First-principles data

crystal & symmetry & system & functional & remark & result & experimental value \\
\hline
TaCoAs & Pnma, No. 62 & - & r²SCAN + spin-orbit coupling & - & m$_L$(Co) with spins along the c direction 0.058 Bohr magnetons & - \\
Sn4SI6 & C2/m & - & r²SCAN+rVV10 & - & B/G 2.02; longitudinal sound velocity v$_L$ 2.51 km/s; speed of sound (transverse waves) 1.37 km/s; average elastic wave velocity v$_m$ 1.53 km/s; θ$_D$ 138 K; minimum phonon thermal conductivity 0.27 W m-1 K-1 & - \\
K$_2$MnI$_2$Cl$_2$ & C2/m, No. 12 & - & r²SCAN+U+rVV10 & - & spacing between the uppermost valence band and the next one of like spin 0.01 eV & - \\
Fe$_6$CN$_2$ & C2/m, No. 12 & - & r2SCAN meta-GGA & - & logarithmic volume derivative of the magnetic moment 1.20; bulk modulus 159 GPa & - \\
Ca2CoTiO6 & P21/c & - & r²SCAN+U & - & shear modulus 101 GPa; modulus of elasticity in tension 257 GPa; ν 0.28; crystallographic density D$_x$ 4.45 g/cc; bulk modulus 191 GPa; A^U 0.07 & - \\
La$_2$CuRhO$_6$ & R$\bar{3}$, No. 148 & - & r2SCAN meta-GGA & - & VB effective density of states at 300 K 1.4e+20 cm⁻³; spacing between the uppermost valence band and the next one of like spin 0.29 eV; separation of the valence-band edges of the two spin channels 0.25 eV & - \\
CsDyZnTe3 & Cmcm & - & r²SCAN+rVV10, quasi-harmonic to first order & - & r2SCAN thermal pressure coefficient at 300 K 1.28 MPa/K; mode-averaged Grüneisen parameter at 300 K calculated with the r²SCAN functional 1.12; r²SCAN orientation-averaged coefficient of linear thermal expansion at 300 K 19.8 ×10⁻⁶ K⁻¹ & - \\
Ru$_2$CoAl$_3$ & P4/mmm, No. 123 & (101) surface plane, film thickness 8.4 Å & HISS & - & electron spin polarization in an energy window around E$_F$ 15.76 %; highest spin moment of any atom 1.664 Bohr magnetons & - \\
SnC$_3$Si$_6$ & Cm, No. 8 & - & DFT (PBEsol) & - & transverse wave speed c$_T$ in a polycrystalline solid 4.698 km/s; Θ$_D$ (elastic) 629.4 K & - \\
Sr4PtO6 & R-3c & - & r2SCAN meta-GGA & - & n(Pt 5d) per atom summed over filled states 7.7; platinum 5d band centre (filled states only, valence band top at zero) -3.68 eV; n(O 2p) per atom summed over filled states 5.2; oxygen 2p band centre (filled states only, valence band top at zero) -2.38 eV & - \\
monoclinic ZrO$_2$ & - & H$_{\mathrm{i}}$-V$_{\mathrm{Zr}}$ pair & PBE0 & v_Zr can rearrange into a lower defect & E$_b$ (energy cost of separating the pair) for (V$_{\mathrm{Zr}}$–H$_{\mathrm{i}}$)′′′ from V$_{\mathrm{Zr}}$′′′′ + H$_{\mathrm{i}}^{•}$ 2.31 eV & - \\
Li$_2$SnS$_3$ & C2/c, No. 15 & - & r²SCANh & - & calculated smallest direct band-gap energy E$_g$,dir 2.47 eV; crystallographic density D$_x$ 3.49 g/cc; ΔE vs. competing phases 13 meV/atom & band gap 2.38 eV (monoclinic), density 3.507 g/cm³ (monoclinic, X-ray density) \\
Cs$_3$BaPb$_2$Cl$_9$ & P$\bar{3}$m1, No. 164 & - & r²SCAN+rVV10 & - & E$_{hull}$ 64 meV/atom; atomization energy per atom 3.58 eV atom⁻¹; crystallographic density D$_x$ 3.70 g/cc; E$_{form}$ (SOC) -2.038 eV atom⁻¹ & - \\
Cs$_4$AuHCl$_2$ & P2/m, No. 10 & Se$_{\mathrm{Cl}}$ defect (site 1 of 2), 1-in-8 replacement & DFT-LDA & doubtful: it includes the strain energy of another functional's geometry & substitution energy 3.40 eV & - \\
YNi4P2 & P42/mnm & - & r2SCAN meta-GGA & - & cell volume per atom 12.7 Å3/atom & - \\
KAgSbBr5 & C2/c & - & r²SCAN+rVV10 & - & principal EFG component V$_{zz}$ at the K site -1.74 ×10²¹ V/m²; EFG asymmetry (K) 0.69; magnitude of the K quadrupole coupling constant 2.54 MHz; highest nuclear quadrupole resonance frequency of potassium 1.37 MHz; principal EFG component V$_{zz}$ at the Ag site 3.42 ×10²¹ V/m²; EFG asymmetry (Ag) 0.83 & - \\